DFT results

Crystal & Space group & Case & lab value & Theory & Remark & Result \\
\hline
Ba₂CaB₆O₁₂ & R-3c, #167 & conduction-band electrons & - & HSE06 with spin–orbit coupling & - & thermopower S with 1e+18 carriers/cm³ at 600 K -510 μV K⁻¹; thermopower S with 1e+19 carriers/cm³ at 600 K -314 μV K⁻¹; thermopower S with 1e+20 carriers/cm³ at 600 K -137 μV K⁻¹ \\
Ca₈Bi₅Te & I-4, #82 & - & - & r2SCAN+rVV10 & - & Ca 3d contribution to N(E_F) in states per eV per Ca atom 0.20; Bi 6s contribution to N(E_F) in states per eV per Bi atom 0.003; Bi 6p contribution to N(E_F) in states per eV per Bi atom 0.86; Te 5s contribution to N(E_F) in states per eV per Te atom 0.003; Te 5p contribution to N(E_F) in states per eV per Te atom 0.10 \\
CoTi₄S₈ & C2/m, #12 & - & - & r2SCAN with spin–orbit coupling & - & m_orb(Co) for M ∥ [1 0 0.13] 0.076 μ_B; m_orb(Co) for M ∥ [0.46 0 1] 0.066 μ_B \\
Ba₃In₈Bi₃ & Immm, #71 & - & - & r2SCAN+rVV10 & - & ħω_p 3.39 eV; Fermi velocity v_F (rms) 6.12 ×10⁵ m/s; ρ_0 × λ 28.0 ×10⁻¹⁶ Ω m²; ħω_p,min 2.25 eV; ω_p,max 3.99 eV; figure of merit ρλ along the optimal transport axis 21.8 ×10⁻¹⁶ Ω m² \\
YScBiTe & R3m & - & - & r2SCAN+rVV10 & - & Y atomic magnetic moment μ(Y) 0.22 μ_B; Sc atomic magnetic moment μ(Sc) 0.10 μ_B \\
Mo₃ReS₇Te & Pm, #6 & - & - & rVV10 & - & unit-cell edge length a 5.646 angstrom; unit-cell parameter b 3.277 angstrom; lattice parameter c 12.71 angstrom \\
Cs₂NaBAs₂ & C2/m, #12 & - & - & HSE & - & calculated VBM–CBM gap 2.2 eV \\
BiPaS₃ & P2₁/m, #11 & - & - & r2SCAN+rVV10 & - & energy above the convex hull 44 meV atom⁻¹; cohesive energy 5.00 eV/atom; crystallographic density D_x 7.23 g/cm3; formation energy E_f calculated with spin–orbit coupling (SOC) -1.281 eV/atom \\
filled skutterudite CeOs₄P₁₂ & - & temperature: 300 K & - & r²SCAN & - & frequency ω at which the normalized cumulative κ_L of 100 nm grains reaches 50% 111 1/cm; frequency ω at which the normalized cumulative κ_L of 100 nm grains reaches 90% 262 1/cm \\
PtGa & P213 & - & superconducting temperature = 1.74 K (B20) & PBEsol with spin–orbit coupling & - & total e–ph coupling constant 0.22; relative contribution of the three lowest phonon branches to λ 23 %; superconducting transition temperature 0.00 K; superconducting critical temperature T_c (anisotropic calculation) 0.00 K; Sommerfeld constant γ including the electron-phonon factor (1 + λ) 1.2 mJ/(K² mol of formula units); spin-summed Fermi-level DOS 0.21 per eV per atom \\
TiAlN2 & P3m1 & - & - & PBEsol+DMFT & - & maximum PM-phase persistent d-shell moment 0.214 μ_B; max. instantaneous d moment 1.406 μ_B; quasiparticle mass enhancement 1.234 \\
C₂₂H₂₄O₂ & P-1, #2 & - & - & r2SCAN+rVV10 & - & electron effective mass at 6° from the a axis 2.2 m_e; m_e* at 6° from b 9.8 m_e \\
SrCu(OH)₄·H₂O & P2/c, #13 & - & - & r²SCAN & - & centroid of the Sr-projected phonon DOS 132 1/cm; centroid of the Cu-projected phonon DOS 209 1/cm; centroid of the O-projected phonon DOS 379 1/cm; centroid of the H-projected phonon DOS 1666 1/cm \\
LaFeSb₂ & P4/nmm, #129 & - & - & PET-OMat-S (machine-learned potential) & not the ground state & lowest Γ-point phonon frequency excluding acoustic modes (imaginary reported as negative) 60.73 1/cm \\
wurtzite-stannite Ag₂HgSnSe₄ & - & - & density = 6.523 g/cm³ (orthorhombic, calculated from X-ray cell) & r2SCAN+rVV10 & - & crystallographic density D_x 6.39 g/cm3; signed distance to the hull of all other phases (positive above) 14 meV atom⁻¹; cohesive energy 2.93 eV/atom \\
La₂ZnGa₃Al₄ & P-4m2, #115 & - & - & PET-OMAD-S (machine-learned potential) & without LO-TO splitting & ω_max(Γ) 333 1/cm \\
Al₂GeO₅ & Cmcm, #63 & conduction-band electrons & - & r2SCAN with spin–orbit coupling & - & peak τ-scaled power factor σS²/τ at 300 K 2.8 ×10¹⁰ W/(m K² s); peak τ-scaled power factor σS²/τ at 600 K 7.5 ×10¹⁰ W/(m K² s); peak τ-scaled power factor σS²/τ at 900 K 14 ×10¹⁰ W/(m K² s) \\
SrCu4Al6 & P-6m2 & - & - & r²SCAN & metallic, and in good metals electrons carry most of the heat & Pugh's ratio B/G 1.66; longitudinal speed of sound 6.02 km/s; shear sound velocity 3.48 km/s; Debye velocity 3.87 km/s; Debye temperature θ_D 457 K; κ_L,min 1.1 W/m-K \\
TaP & I4₁md, #109 & - & a = 3.319, c = 11.341 Å (NbAs type), density = 11.15 g/cm³ (tetragonal, theoretical density) & r²SCAN & - & unit-cell edge length a 3.322 angstrom; lattice parameter c 11.41 angstrom; crystallographic density D_x 11.18 g/cm3; average distance from each atom to its closest neighbor 2.525 angstrom; min. internuclear distance 2.525 angstrom \\
UB₂O₆ & C2/c, #15 & temperature: 300 K & - & r2SCAN+rVV10 & - & median phonon group velocity (heat-carrying modes) 3.5 km/s \\
Ti₃Cu₄ & I4/mmm, #139 & -1% equibiaxial strain in (001) & - & r²SCAN & - & lowest Γ-point phonon frequency excluding acoustic modes (imaginary reported as negative) 118.1 1/cm \\
Cs₄AgCa₃F₁₂ & Im-3m, #229 & - & - & r²SCAN & - & shortest Ag–F distance 2.24 angstrom; shortest Ca–F distance 2.25 angstrom; shortest Cs–F distance 3.18 angstrom \\
hexagonal RbZnF3 & P63/mmc & holes & - & HSE06 with spin–orbit coupling & The holes are so heavy that they may hop rather than move in bands, which the calculation assumes & thermopower S with 1e+18 carriers/cm³ at 300 K 812 μV K⁻¹; thermopower S with 1e+19 carriers/cm³ at 300 K 614 μV K⁻¹; thermopower S with 1e+20 carriers/cm³ at 300 K 416 μV K⁻¹; thermopower S with 1e+21 carriers/cm³ at 300 K 216 μV K⁻¹ \\
NH₄BeF₃ & P2₁/c, #14 & conduction-band electrons & - & r2SCAN with spin–orbit coupling & - & thermopower S with 1e+18 carriers/cm³ at 300 K -430 μV K⁻¹; thermopower S with 1e+19 carriers/cm³ at 300 K -237 μV K⁻¹; thermopower S with 1e+20 carriers/cm³ at 300 K -82 μV K⁻¹ \\